Simulation summary

Formula; Space group; System; Method; Result
ordered Mg₀.₂Hg₀.₈S; P3m1; -; r2SCAN+rVV10; energy of the nonpolar reference structure relative to the polar phase 78.9 meV atom⁻¹
SnGa₃In₁₂; Pmmm; -; DFT-r2SCAN; "C11 60.2 GPa; C12 39.5 GPa; C13 36.7 GPa; C22 47.7 GPa; C23 40.6 GPa; C33 60.1 GPa"
calcite-type YbBO₃; -; absolute temperature 300 K; DFT-r2SCAN; "κ_L ∥ a (within one 100 nm grain) 3.9 W m-1 K-1; b-axis lattice thermal conductivity of a single 100 nm grain 3.9 W m-1 K-1; κ_L along c in a single 100 nm grain 4.0 W m-1 K-1"
InGaTe3; Cc; electrons; HSE06 + spin-orbit coupling; maximum PF/τ at 600 K with a Seebeck coefficient of at least 100 μV/K in magnitude 35 ×10¹⁰ W/(m K² s)